First-principles data

ensemble Monte Carlo (on r2SCAN's valleys corrected by HSE06) gives chalcopyrite AgAlS2 (bands: hse06, direction: fastest, kelvin: 300, field: 100, length: 50) a maximum drift velocity of electrons of 1.84 10⁷ cm/s, a drift velocity of electrons at 100 kV/cm of 1.83 10⁷ cm/s and a mean velocity of electrons over their first 50 nm at 100 kV/cm of 1.85 10⁷ cm/s.